Computed values

| formula | space group | system | theory | remark | result |
|---|---|---|---|---|---|
| Sc2Cu2Sn | P4/mbm | - | r²SCAN | - | scandium 3d occupation number per atom 2.0; occupied Sc 3d band center relative to the Fermi level -1.96 eV; copper 3d occupation number per atom 9.7; occupied Cu 3d band center relative to the Fermi level -3.54 eV; tin 5s occupation number per atom 1.5; occupied Sn 5s band center relative to the Fermi level -7.89 eV |
| Tl2NiPdCl6 | Fm-3m | - | r2SCAN+U | - | nickel site moment 1.52 μB; palladium site moment -1.13 μB; chlorine site moment -0.05 μB |
| orthorhombic Mg14ZnCrO16 | Pmmm | - | r2SCAN+U | - | average electron effective mass 1.40 m_0 |
| tetragonal AgTcO4(100) | I41/amd | - | r2SCAN+rVV10 | - | surface formation energy 0.29 J/m2 |
| CoIrAl2 | P4/mmm | - | r²SCAN | - | interband imaginary permittivity ε″ at 3 eV 12; interband imaginary permittivity ε″ at 5 eV 7.2 |
| Sr6Au5Bi | Cmmm | - | r²SCAN | - | Sr 4d PDOS at E_F (states/eV/Sr atom) 0.67; Au 5d PDOS at E_F (states/eV/Au atom) 0.038; Bi 6s PDOS at E_F (states/eV/Bi atom) 0.025; Bi 6p PDOS at E_F (states/eV/Bi atom) 0.25 |
| zinc-blende BeSe | F-43m | holes | r2SCAN with spin–orbit coupling | - | max. power factor/τ (T = 300 K) 7.3 ×10¹⁰ W/(m K² s); max. power factor/τ (T = 600 K) 26 ×10¹⁰ W/(m K² s); max. power factor/τ (T = 900 K) 54 ×10¹⁰ W/(m K² s) |
| KBaYMoO6 | F-43m | temperature: 300 | r²SCAN | - | c-axis lattice thermal conductivity at 300 K from the Boltzmann transport equation with r2SCAN 3.06 W/(m K) |
| monoclinic KSbS2 | C2/c | - | r2SCAN+rVV10 and r2SCAN | - | electron Fröhlich parameter α_e 1.86; electron polaron binding energy 53 meV; electron-polaron mass m_pol 0.75 m_0; valence-band Fröhlich constant 2.22; stabilisation energy of the hole polaron 63 meV; polaron effective mass m_p* (holes) 1.2 m_0 |
| monoclinic La6Ir2TeSe3(11-2) | C2/m | La6Ir2TeSe3-terminated, with La6Ir2TeSe3 beneath | r2SCAN+rVV10 | - | surface formation energy 0.73 J/m2 |
| monoclinic Y6Co2Ir | C2/m | - | r²SCAN | - | Y 4d PDOS at E_F (states/eV/Y atom) 0.59; Co 3d PDOS at E_F (states/eV/Co atom) 0.47; Ir 5d PDOS at E_F (states/eV/Ir atom) 0.15 |
| hexagonal BN(0001) covered by orthorhombic Ag3Sn(001) | - | - | r2SCAN+rVV10 | this method failed a lab check: work of separation | interfacial work of separation 0.365 J/m2 |
| cubic SrMgNiH4 | P213 | - | r²SCAN | without LO-TO splitting | highest phonon wavenumber at q = 0 (without LO–TO splitting) 1615 cm⁻¹ |
| orthorhombic Sr2MnNpSe5 | Cmc21 | - | r2SCAN+rVV10 | - | EFG V_zz (Mn) 5.26 ×10²¹ V/m²; EFG asymmetry parameter η at the Mn site 0.56; magnitude of C_Q(Mn) 42.0 MHz; Mn NQR frequency ν_NQR (highest line) 11.9 MHz |
| rhombohedral PtGa2V2Te7 | R3m | - | HSE | - | calculated minimum direct energy gap 0.94 eV |
| tetragonal Y2NiZn7 | P-4m2 | - | r²SCAN | - | ω_p 5.55 eV; root-mean-square Fermi velocity 6.03 ×10⁵ m/s; ρλ 9.96 ×10⁻¹⁶ Ω m²; lowest free-carrier plasma energy 4.41 eV; maximum plasma energy ħω_p 6.04 eV; resistivity × MFP along the best axis 8.31 ×10⁻¹⁶ Ω m² |